{"compound": "MgZrIrPt", "space_group": "I-4m2, No. 119", "method": "r2SCAN meta-GGA", "real part ε1 of the complex permittivity for 633 nm light": -3.7, "imaginary part of the dielectric function at 633 nm": 19}
{"compound": "Mg4VO5", "space_group": "R-3m", "system": "temperature: 300", "method": "r2SCAN+U", "four-phonon contribution to the total scattering rate of heat-carrying phonons at room temperature (BTE, r2SCAN+U) [%]": 15.3, "Λ50 (r2SCAN+U phonon BTE, 300 K) [nm]": 22.5, "r2SCAN+U isotope effect P = κ_pure/κ_nat − 1 on the lattice thermal conductivity at room temperature [%]": 9.9}
{"compound": "In3AsSe6", "space_group": "P-1, No. 2", "system": "Se vacancy, 2i site at (0.26, 0.95, 0.09), under the growth conditions most favorable for the defect", "method": "r2SCAN+rVV10 with HSE06 band edges", "remark": "further charges may be stable", "energy of defect formation with the Fermi level at the gap centre [eV]": 1.20}
{"compound": "Y4Ru7Ge6", "space_group": "Im-3m, No. 229", "method": "r2SCAN meta-GGA", "number of electrons in occupied 4d states per Y atom": 2.1, "mean energy of the filled yttrium 4d states measured from the Fermi level [eV]": -2.62, "number of electrons in occupied 4d states per Ru atom": 7.4, "mean energy of the filled ruthenium 4d states measured from the Fermi level [eV]": -1.96, "number of electrons in occupied 4s states per Ge atom": 1.3, "mean energy of the filled germanium 4s states measured from the Fermi level [eV]": -8.83}
{"compound": "Rb4PbO4", "space_group": "P-1, No. 2", "method": "r2SCAN shifted to the HSE06 gap", "photon energy hν at the 1 per micron onset of direct absorption [eV]": 3.25, "calculated absorption onset energy minus bandgap [eV]": 0.12, "photon energy hν at the 10 per micron onset of direct absorption [eV]": 3.64, "α_direct at λ = 589 nm [per μm]": 0.00, "ideal solar cell efficiency for a 0.5 μm thick absorber with direct absorption only [%]": 2.4}
{"compound": "Au3InSnBi", "space_group": "R3, No. 146", "method": "PET-OMAD-S (machine-learned potential)", "bulk modulus K [GPa]": 84}
{"compound": "NiAu14Sn", "space_group": "Amm2, No. 38", "method": "r2SCAN meta-GGA", "number of electrons in occupied 3d states per Ni atom": 9.0, "mean energy of the filled nickel 3d states measured from the Fermi level [eV]": -1.04, "number of electrons in occupied 5d states per Au atom": 9.8, "mean energy of the filled gold 5d states measured from the Fermi level [eV]": -4.41, "number of electrons in occupied 5s states per Sn atom": 1.6, "mean energy of the filled tin 5s states measured from the Fermi level [eV]": -7.84}
{"compound": "MgHg2CdS4", "space_group": "I-42m, No. 121", "method": "r2SCAN+rVV10 shifted to the HSE06 gap", "ordinary refractive index at 589 nm": 2.69, "index of refraction for c-polarized light (589 nm)": 2.70}
{"compound": "WTi5N3", "space_group": "P3m1, No. 156", "method": "optB88-vdW", "remark": "doubtful: it includes the strain energy of another functional's geometry", "formation energy [eV/atom]": -1.17}
{"compound": "gamma-lead tetragermanate", "system": "uniaxially strained by +1.2% along [100]", "method": "evGW0@PBEsol", "calculated Eg^dir [eV]": 5.546}
{"compound": "ordered Mg0.75Zn0.25S", "space_group": "P-43m, No. 215", "method": "WC", "strong-absorption onset (α = 10 μm⁻¹) [eV]": 3.812, "reflectivity R(λ = 589 nm) [%]": 16.54, "589 nm refractive index": 2.371, "optical constant k at λ = 589 nm": 0.000, "193 nm refractive index": 2.086, "optical constant k at λ = 193 nm": 1.827}
{"compound": "Ba2Cu4SnSb3", "space_group": "P-4m2, No. 115", "method": "r2SCAN meta-GGA", "reflectivity (450 nm) [%]": 45, "reflectivity (550 nm) [%]": 39, "reflectivity (633 nm) [%]": 36, "reflectivity (650 nm) [%]": 36}
{"compound": "strontium aluminosilicate", "space_group": "P-3c1, No. 165", "system": "valence-band holes", "method": "r2SCAN + spin-orbit coupling", "thermoelectric power at 600 K and a carrier density of 1e+18 cm⁻³ [μV/K]": 764, "thermoelectric power at 600 K and a carrier density of 1e+19 cm⁻³ [μV/K]": 566, "thermoelectric power at 600 K and a carrier density of 1e+20 cm⁻³ [μV/K]": 368, "thermoelectric power at 600 K and a carrier density of 1e+21 cm⁻³ [μV/K]": 175}
{"compound": "Rh8Al (110) surface", "space_group": "I4/mmm, No. 139", "system": "22.7 Å thick layer", "method": "vdW-DF2", "calculated VBM–CBM gap [eV]": 0.00}
{"compound": "Sc6ReO12", "space_group": "R-3, No. 148", "method": "r2SCAN meta-GGA", "√⟨u_c²⟩ of Sc at 298 K [Å]": 0.068, "u_rms,⊥c(Sc, 298 K) [Å]": 0.073, "√⟨u_c²⟩ of Re at 298 K [Å]": 0.054, "u_rms,⊥c(Re, 298 K) [Å]": 0.053, "√⟨u_c²⟩ of O at 298 K [Å]": 0.074, "u_rms,⊥c(O, 298 K) [Å]": 0.084}
{"compound": "NbNi4Ru", "space_group": "F-43m", "method": "r2SCAN meta-GGA", "calculated VBM–CBM gap [eV]": 0.00}